Computed values

AgIn with Al on 5 of 10 In sites
functional: r2SCAN meta-GGA
remark: it fails the test of stability
excess volume relative to the pure elements: -3.12 %
enthalpy of formation from the elements: 0.0179 eV/atom
energy above the convex hull of competing phases: 0.059 eV/atom

Ni3Sn with Au on 7 of 18 Ni sites and Sb on 3 of 6 Sn sites
functional: r2SCAN meta-GGA
remark: it fails the test of stability
excess volume relative to the pure elements: -11.2 %
enthalpy of formation from the elements: -0.00862 eV/atom
energy above the convex hull of competing phases: 0.13 eV/atom

Sb-substituted PdAl (4 of 12 Al sites)
functional: r2SCAN meta-GGA
remark: it fails the test of stability
excess volume relative to the pure elements: -9.82 %
enthalpy of formation from the elements: -0.646 eV/atom
energy above the convex hull of competing phases: 0.12 eV/atom

Ag9In4 with Zn on 4 of 36 Ag sites
functional: r2SCAN meta-GGA
excess volume relative to the pure elements: -6.21 %
enthalpy of formation from the elements: -0.0523 eV/atom
energy above the convex hull of competing phases: -0.000082 eV/atom